Calculated properties

## tetragonal FeGa2S4 (iron thiogallate) [I-42m, No. 121]
r2SCAN results
magnetic moment per formula unit: 0.00 μB

## monoclinic Mg2V2I3Br5 [Cm, No. 8]
vdW-DF-cx results
remark: not the ground state
magnetic moment: 6.0 μB per formula unit

## Ir4NiCu5 [P3m1]
HSE06 results
remark: another spin order may be lower
total spin moment: 2.03 μB per formula unit

## tetragonal copper mercury aluminum telluride CuHg2AlTe4 [I-42m, No. 121]
r2SCAN+rVV10 results
total magnetic moment: 0.00 μB/formula unit

## triclinic lutetium yttrium copper oxide Lu24YCu23O72 [P-1, No. 2]
r2SCAN+U results
magnetic moment: 0.00 μB/formula unit

## NaAgSc2O4 [R-3m]
r2SCAN results
total magnetic moment: 0.00 μB per formula unit

## hexagonal NiIr intermetallic [P63/mmc, No. 194]
r2SCAN results
net magnetic moment: 1.43 μB/formula unit

## trigonal Ho5Mg3P5S2 [P3m1, No. 156]
r2SCAN results
remark: 4f moments left out
total spin moment: 0.00 μB/formula unit

## CsCu3S2 [P-3m1]
r2SCAN results
total spin moment per formula unit: 0.00 μB

## tetragonal Tc2Al intermetallic [I4/mmm, No. 139]
r2SCAN results
magnetic moment per formula unit: 0.00 μB

## trigonal BaZnO2 (barium zincate) [P3221, No. 154]
r2SCAN+rVV10 results
net moment: 0.00 μB/formula unit

## cubic ZrRuCo4 intermetallic [F-43m, No. 216]
r2SCAN results
remark: another spin order may be lower
net magnetic moment: 7.40 μB per formula unit

## rhombohedral magnesium tin telluride Mg5SnTe3 [R3m, No. 160]
r2SCAN results
magnetic moment: 0.00 μB per formula unit

## tetragonal cobalt nickel oxide CoNiO2 [P4/mmm, No. 123]
HSE06 results
remark: not the ground state
magnetic moment per formula unit: 5.00 μB

## Na6HfF12 [P-1]
r2SCAN results
net moment: 0.00 μB/formula unit

## hexagonal manganese cobalt germanide MnCoGe [P63/mmc, No. 194]
r2SCAN results
magnetic moment: 4.35 μB/formula unit

## Pb2ScSbO6 [Imm2]
r2SCAN results
total spin moment per formula unit: 0.00 μB

## monoclinic bismuth chromium bromide BiCrBr6 [C2, No. 5]
optB88-vdW+U results
magnetic moment: 3.00 μB per formula unit

## monoclinic scandium thorium nitride Sc2Th3N6 [C2/m, No. 12]
r2SCAN results
total magnetic moment: 0.00 μB/formula unit

## trigonal titanium oxide Ti8O [P-3m1, No. 164]
PBE results
magnetic moment per formula unit: 0.00 μB

## AgCd2BS4 [I-42m]
r2SCAN results
magnetic moment per formula unit: 0.00 μB

## L10 MnGa [P4/mmm, No. 123]
PBE results
remark: other calculations of this phase find no net moment
magnetic moment: 2.49 μB per formula unit

## ScAlO3 perovskite [Pnma]
r2SCAN0 results
M_tot per f.u.: 0.00 μ_B

## tetragonal Ta3In intermetallic [P4/mmm, No. 123]
optB86b-vdW results
magnetic moment: 0.00 μB/formula unit

## orthorhombic MnFe3PdNi3 intermetallic [Imm2, No. 44]
PBEsol results
remark: another spin order may be lower
total spin moment: 13.43 μB/formula unit

## Ru4Ag2CuNi5 [Cm]
PBEsol results
remark: another spin order may be lower
total magnetic moment per formula unit: 4.27 μB

## orthorhombic barium gallium selenide BaGa2Se4 [Cccm, No. 66]
r2SCAN+rVV10 results
net magnetic moment: 0.00 μB/formula unit

## SrCu2Ga [R-3m]
PBE results
magnetic moment per formula unit: 0.00 μB

## W4Si8N16F [P-6m2]
r2SCAN results
total spin moment: 0.00 μB/formula unit

## cubic rubidium thallium indium chloride Rb2TlInCl6 [Fm-3m, No. 225]
r2SCAN+rVV10 results
net moment per formula unit: 0.00 μB

## tetragonal La2Pt2GeSi5 [P4mm, No. 99]
PBEsol results
net magnetic moment: 0.00 μB per formula unit

## orthorhombic strontium chromium oxide Sr4Cr2O7 [Cmce, No. 64]
r2SCAN results
total spin moment: 0.00 μB/formula unit